First-principles data

We ran r²SCAN with spin–orbit coupling on electrons in Cd2Ge2As3P (C2) (remark: The undoped crystal's own electrons and holes change the coefficient by 10 μV/K or more up to 10¹⁸ per cm³ at 900 K, and the second set's often at heavier doping and lower temperature too. Those values hang on the gap, and on giving electrons and holes the same relaxation time. r2SCAN usually makes a gap too narrow. HSE06 gives these bands a gap of 0.83 eV) and found that its highest power factor over relaxation time (with a coefficient of at least 100 microvolt per K, 600 K) is 2.1 ×10¹⁰ W/(m K² s).

When mobile electrons in γ-stannous fluoride (P4_12_12) is calculated with r²SCAN with spin–orbit coupling, the highest power factor over relaxation time (with a coefficient of at least 100 microvolt per K, 300 K) is 11 ×10¹⁰ W/(m K² s).

When holes in SSeSnSr (Pmm2) is calculated with HSE06 with spin–orbit coupling, the highest power factor over relaxation time (with a coefficient of at least 100 microvolt per K, 300 K) is 3.4 ×10¹⁰ W/(m K² s), the highest power factor over relaxation time (with a coefficient of at least 100 microvolt per K, 600 K) is 16 ×10¹⁰ W/(m K² s) and the highest power factor over relaxation time (with a coefficient of at least 100 microvolt per K, 900 K) is 54 ×10¹⁰ W/(m K² s).

We ran HSE06 with spin–orbit coupling on mobile electrons in C6H6AgBF4N4 (Pc) and found that its highest power factor over relaxation time (300 K) is 12 ×10¹⁰ W/(m K² s), its highest power factor over relaxation time (600 K) is 18 ×10¹⁰ W/(m K² s) and its highest power factor over relaxation time (900 K) is 20 ×10¹⁰ W/(m K² s).

We ran r²SCAN with spin–orbit coupling on mobile electrons in Cs2PdSb2 (Cmcm) (remark: The undoped crystal's own electrons and holes change the coefficient by 10 μV/K or more up to 10¹⁹ per cm³ at 900 K, and the second set's often at heavier doping and lower temperature too. Those values hang on the gap, and on giving electrons and holes the same relaxation time. HSE06 gives these bands a gap of 1.23 eV) and found that its highest power factor over relaxation time (300 K) is 14 ×10¹⁰ W/(m K² s), its highest power factor over relaxation time (600 K) is 33 ×10¹⁰ W/(m K² s) and its highest power factor over relaxation time (900 K) is 47 ×10¹⁰ W/(m K² s).

When holes in arsenopyrite-type RuSbTe is calculated with r²SCAN with spin–orbit coupling (remark: The undoped crystal's own electrons and holes change the coefficient by 10 μV/K or more up to 10¹⁸ per cm³ at 600 K and up to 10¹⁹ at 900 K, and the second set's often at heavier doping and lower temperature too. Those values hang on the gap, and on giving electrons and holes the same relaxation time. r2SCAN usually makes a gap too narrow. HSE06 gives these bands a gap of 1.05 eV), the highest power factor over relaxation time (300 K) is 8.2 ×10¹⁰ W/(m K² s), the highest power factor over relaxation time (600 K) is 26 ×10¹⁰ W/(m K² s) and the highest power factor over relaxation time (900 K) is 40 ×10¹⁰ W/(m K² s).

We ran HSE06 with spin–orbit coupling on holes in Zn2GeS4 (I-42m) and found that its highest power factor over relaxation time (300 K) is 27 ×10¹⁰ W/(m K² s), its highest power factor over relaxation time (600 K) is 57 ×10¹⁰ W/(m K² s) and its highest power factor over relaxation time (900 K) is 68 ×10¹⁰ W/(m K² s).

When mobile electrons in In6O12W (R-3) is calculated with r²SCAN with spin–orbit coupling, the highest power factor over relaxation time (300 K) is 2.1 ×10¹⁰ W/(m K² s), the highest power factor over relaxation time (600 K) is 5.8 ×10¹⁰ W/(m K² s) and the highest power factor over relaxation time (900 K) is 9.6 ×10¹⁰ W/(m K² s).

We ran HSE06 with spin–orbit coupling on mobile electrons in Ag2S3SnTeZn (Cm) and found that its highest power factor over relaxation time (300 K) is 1.9 ×10¹⁰ W/(m K² s), its highest power factor over relaxation time (600 K) is 7.8 ×10¹⁰ W/(m K² s) and its highest power factor over relaxation time (900 K) is 17 ×10¹⁰ W/(m K² s).

When holes in orthorhombic bismuth trifluoride is calculated with HSE06 with spin–orbit coupling, the highest power factor over relaxation time (300 K) is 15 ×10¹⁰ W/(m K² s), the highest power factor over relaxation time (600 K) is 34 ×10¹⁰ W/(m K² s) and the highest power factor over relaxation time (900 K) is 48 ×10¹⁰ W/(m K² s).

When mobile electrons in PtSiTi (F-43m) is calculated with r²SCAN with spin–orbit coupling (remark: The undoped crystal's own electrons and holes change the coefficient by 10 μV/K or more up to 10¹⁸ per cm³ at 900 K, and the second set's often at heavier doping and lower temperature too. Those values hang on the gap, and on giving electrons and holes the same relaxation time. HSE06 gives these bands a gap of 1.55 eV), the highest power factor over relaxation time (300 K) is 10 ×10¹⁰ W/(m K² s), the highest power factor over relaxation time (600 K) is 27 ×10¹⁰ W/(m K² s) and the highest power factor over relaxation time (900 K) is 50 ×10¹⁰ W/(m K² s).

When electrons in BiAs3S6 (P21/m) is calculated with r²SCAN with spin–orbit coupling (remark: The undoped crystal's own electrons and holes change the coefficient by 10 μV/K or more up to 10¹⁸ per cm³ at 900 K, and the second set's often at heavier doping and lower temperature too. Those values hang on the gap, and on giving electrons and holes the same relaxation time. r2SCAN usually makes a gap too narrow. HSE06 gives these bands a gap of 1.26 eV), the highest power factor over relaxation time (300 K) is 7.8 ×10¹⁰ W/(m K² s), the highest power factor over relaxation time (600 K) is 13 ×10¹⁰ W/(m K² s) and the highest power factor over relaxation time (900 K) is 19 ×10¹⁰ W/(m K² s).

We ran r²SCAN with spin–orbit coupling on electrons in Hg4SeS3 (Pmn21) (remark: The undoped crystal's own electrons and holes change the coefficient by 10 μV/K or more up to 10¹⁸ per cm³ at 300 K, up to 10¹⁹ at 600 K and up to 10¹⁹ at 900 K, and the second set's often at heavier doping and lower temperature too. Those values hang on the overlap, and on giving electrons and holes the same relaxation time. r2SCAN can close a real gap) and found that its highest power factor over relaxation time (300 K) is 0.58 ×10¹⁰ W/(m K² s), its highest power factor over relaxation time (600 K) is 2.0 ×10¹⁰ W/(m K² s) and its highest power factor over relaxation time (900 K) is 4.2 ×10¹⁰ W/(m K² s).

When electrons in KAl(CO3)(OH)2 (Cmcm) is calculated with r²SCAN with spin–orbit coupling, the highest power factor over relaxation time (300 K) is 5.3 ×10¹⁰ W/(m K² s), the highest power factor over relaxation time (600 K) is 12 ×10¹⁰ W/(m K² s) and the highest power factor over relaxation time (900 K) is 18 ×10¹⁰ W/(m K² s).

We ran HSE06 with spin–orbit coupling on holes in CuInSTe (I2_12_12_1) and found that its highest power factor over relaxation time (with a coefficient of at least 100 microvolt per K, 300 K) is 4.5 ×10¹⁰ W/(m K² s) and its highest power factor over relaxation time (with a coefficient of at least 100 microvolt per K, 600 K) is 30 ×10¹⁰ W/(m K² s).

When holes in Cu2MgS2Se2Si (C2) is calculated with r²SCAN with spin–orbit coupling, the highest power factor over relaxation time (300 K) is 20 ×10¹⁰ W/(m K² s), the highest power factor over relaxation time (600 K) is 50 ×10¹⁰ W/(m K² s) and the highest power factor over relaxation time (900 K) is 67 ×10¹⁰ W/(m K² s).